Computed values

Formula; Symmetry; Theory; Result
C2 Si1 Ta1; R3m; PBEsol; conventional cell volume (hexagonal axes, Z = 3) 146.1 Å³
Si2 Sn1; I-4m2; PBEsol; "unit cell volume 292.5 Å³; number of formula units Z 4"
As1 Bi1 Nb1 Ta1; Pmm2; vdW-DF3-opt1; volume of the conventional unit cell (8 atoms) 160.1 Å³
Cs1 Dy1 Mn1 S3; Cmcm; r2SCAN+rVV10; cell volume V (24 atoms) 650.2 Å³
C1 Hf2 O1; P4/nmm; GAM; "volume of the unit cell (Z = 2) 98.08 Å³; volume per atom 12.26 Å³"
Ir7 Sn1; Fm-3m; PET-OMat-S (machine-learned potential); "cell volume V 483.4 Å³; number of formula units Z 4"
Ni3CuAl2; P4/mmm; r2SCAN; "unit-cell volume 68.55 Å³; number of formula units Z 1"
Se2 Sn3 Te1; Immm; PBE; volume of the unit cell (12 atoms) 351.8 Å³
Br1 I1 Rb2; P4/mmm; PBE+D3; "unit cell volume 165.5 Å³; number of formula units Z 1"
Cu3 S1 Te3 V1; R3m; r2SCAN; "unit cell volume (hexagonal axes, 24 atoms) 579.1 Å³; volume per atom 24.13 Å³"
B2 PtAl; Pm-3m; MEAM (force field); "volume of the unit cell 28.05 Å³; number of atoms in the cell 2"
Li2 Si1; R-3m; r2SCAN+rVV10; "conventional cell volume (hexagonal axes, 18 atoms) 300.2 Å³; volume per atom 16.68 Å³"
beta-LiAl; Fd-3m; PET-OMat (a learned potential that was trained on PBE), at its own relaxed structure and not DFT's; "cell volume 254.7 Å³; number of formula units Z 8"
CaSc2Pt3; P4/mmm; r2SCAN; "volume of the conventional unit cell 112.8 Å³; number of atoms in the cell 6"
La2 Mn2 O7 Si1; P2_12_12; PBE+U; cell volume V (24 atoms) 355.0 Å³
Fe1 Ni6 Pt1; P4/mmm; optB88-vdW; "cell volume (Z = 1) 92.91 Å³; volume per atom 11.61 Å³"
Fr3Bi; I4/mmm; r2SCAN; "cell volume V 441.7 Å³; number of formula units Z 2; volume per atom 55.21 Å³"
Ba1 O6 Pd1 Sb1; P312; rMS-RPBEl; "conventional cell volume 144.5 Å³; number of formula units Z 1; volume per atom 16.05 Å³"
Fe1 Pt3; P4/mmm; MACE-MPA-0 (machine-learned potential); conventional cell volume (4 atoms) 59.83 Å³
CaCu3MnRu3O12; R-3; r2SCAN; "unit cell volume (hexagonal axes) 596.4 Å³; number of atoms in the cell 60"
B1 C2 V1; P3m1; PBE; cell volume V (Z = 2) 71.90 Å³
Nb1 P1 Ru1; Pnma; r2SCAN+D3(BJ)-ATM; "volume of the unit cell 167.7 Å³; number of formula units Z 4"
Cu2 Pd1 Sn1; F-43m; PBEsol; volume of the unit cell (16 atoms) 233.5 Å³
BaCa2MgSi2O8; P-3; HSE06; "unit-cell volume (Z = 1) 173.9 Å³; volume per atom 12.42 Å³"